Simulation summary

When GaN covered by amorphous Pr₀.₇Ba₀.₃O₀.₈₂N₀.₃₅ is calculated with DFT (r2SCAN) (remark: a learned potential made the glass), the mass density of the insulator is 5.534 g cm⁻³ and the electronic dielectric constant of the gate insulator is 4.687.
We ran DFT (r2SCAN) on SiGe covered by amorphous Si₃N₄ (remark: a learned potential made the glass; this method failed its lab check) and found that its mass density of the insulator is 2.773 g cm⁻³ and its electronic dielectric constant of the gate insulator is 3.871.